Formula & Symmetry & Functional & Bulk modulus K [GPa] \\
\hline
Sr2Mg2CdAgSn4 & C222, #21 & r2SCAN & 47 \\
KBaSb & P6_3/mmc, #194 & PET-OMAD-S (machine-learned potential) & 23 \\